Simulation summary

compound, space group, functional, result, experimental value
InTe-I, -, r²SCAN+rVV10, shear modulus 16 GPa; modulus of elasticity 39 GPa, -
Ca3BiRu4O14, R-3m, r2SCAN, shear modulus 97.8 GPa; modulus of elasticity 246 GPa; transverse contraction ratio 0.26; ρ 6.02 g/cm³; bulk modulus 169 GPa; universal elastic anisotropy index 0.05, -
Y3Au2Zn2Si4, Immm, r2SCAN, shear modulus 58.1 GPa; modulus of elasticity 147 GPa; transverse contraction ratio 0.27; ρ 7.15 g/cm³; bulk modulus 103 GPa; universal elastic anisotropy index 0.10, -
Ti6C2ON3, C2/m, r2SCAN, shear modulus 193 GPa; modulus of elasticity 466 GPa; transverse contraction ratio 0.21; ρ 5.23 g/cm³; bulk modulus 266 GPa; universal elastic anisotropy index 0.01, -
SrCu2GaSi, Imm2, r2SCAN, shear modulus 42.5 GPa; modulus of elasticity 108 GPa; transverse contraction ratio 0.27; ρ 5.74 g/cm³; bulk modulus 78.8 GPa; universal elastic anisotropy index 0.41, -
C13H13NO2, P21, r²SCAN+rVV10, shear modulus 4.9 GPa; modulus of elasticity 13.0 GPa; transverse contraction ratio 0.33; ρ 1.36 g/cm³; bulk modulus 12.0 GPa; universal elastic anisotropy index 1.2, -
Li4FeRuO6, C2, r²SCAN+U, shear modulus 69.1 GPa; modulus of elasticity 171 GPa; transverse contraction ratio 0.24; ρ 4.35 g/cm³; bulk modulus 107 GPa; universal elastic anisotropy index 0.75, -
Ba2Pd5P, I4mm, r2SCAN, shear modulus 25.8 GPa; modulus of elasticity 70.3 GPa; transverse contraction ratio 0.36; ρ 7.73 g/cm³; bulk modulus 84.0 GPa; universal elastic anisotropy index 0.15, -
Sn3Se4, R-3m, r²SCAN+rVV10, shear modulus 14.1 GPa; modulus of elasticity 37.8 GPa; transverse contraction ratio 0.34; ρ 6.03 g/cm³; bulk modulus 37.9 GPa; universal elastic anisotropy index 1.4, -
Sc3AgGa2, P-3m1, r2SCAN, shear modulus 34.6 GPa; modulus of elasticity 91.6 GPa; transverse contraction ratio 0.32; ρ 5.52 g/cm³; bulk modulus 87.1 GPa; universal elastic anisotropy index 3.5, -
NaY2F7, R-3m, r2SCAN, shear modulus 35 GPa; modulus of elasticity 89 GPa, -
V5RhPt4, P4/mmm, r2SCAN, shear modulus 129 GPa; modulus of elasticity 324 GPa; transverse contraction ratio 0.26; ρ 13.4 g/cm³; bulk modulus 223 GPa; universal elastic anisotropy index 0.85, -
B2O3, Aea2, r2SCAN, shear modulus 182 GPa; modulus of elasticity 432 GPa, "B2O3 (amorphous): shear modulus 6.9 GPa; B2O3 (amorphous, glass): Young's modulus 17.4 GPa (ultrasonic)"
CaRuIrAs2, I-4m2, r2SCAN, shear modulus 24.0 GPa; modulus of elasticity 65.9 GPa; transverse contraction ratio 0.37; ρ 8.54 g/cm³; bulk modulus 70.5 GPa; universal elastic anisotropy index 20, -
ZnGa2Te2S2, C2, r²SCAN+rVV10, shear modulus 25.8 GPa; modulus of elasticity 65.0 GPa; transverse contraction ratio 0.26; ρ 4.89 g/cm³; bulk modulus 44.3 GPa; universal elastic anisotropy index 0.99, -
V3W3Ge2, R32, r2SCAN, shear modulus 136 GPa; modulus of elasticity 344 GPa; transverse contraction ratio 0.26; ρ 12.4 g/cm³; bulk modulus 244 GPa; universal elastic anisotropy index 0.18, -
Sc4TiN4, I4/m, r2SCAN, shear modulus 124 GPa; modulus of elasticity 301 GPa, -
orthorhombic RbClO4, -, r2SCAN, shear modulus 7.0 GPa; modulus of elasticity 18.6 GPa; transverse contraction ratio 0.33; ρ 3.07 g/cm³; bulk modulus 18.5 GPa; universal elastic anisotropy index 1.7, "density 3.01 g/cm³, bulk modulus 17.1 GPa"
Cu8Ge, I4/mmm, r2SCAN, shear modulus 48 GPa; modulus of elasticity 130 GPa, -
LuP3O9, Cc, r2SCAN, shear modulus 31.8 GPa; modulus of elasticity 75.1 GPa; transverse contraction ratio 0.18; ρ 3.69 g/cm³; bulk modulus 37.4 GPa; universal elastic anisotropy index 0.71, -
LiN, Immm, r2SCAN, shear modulus 49.7 GPa; modulus of elasticity 120 GPa; transverse contraction ratio 0.21; ρ 1.94 g/cm³; bulk modulus 67.0 GPa; universal elastic anisotropy index 1.3, -
Rh2IrCu, P4/mmm, r2SCAN, shear modulus 139 GPa; modulus of elasticity 354 GPa; transverse contraction ratio 0.27; ρ 14.3 g/cm³; bulk modulus 257 GPa; universal elastic anisotropy index 0.46, -
Ag4GeP10, R3m, r2SCAN, shear modulus 34.6 GPa; modulus of elasticity 89.0 GPa; transverse contraction ratio 0.28; ρ 4.57 g/cm³; bulk modulus 68.7 GPa; universal elastic anisotropy index 0.89, -
YCo3O6, P21/c, r2SCAN, shear modulus 116 GPa; modulus of elasticity 297 GPa, -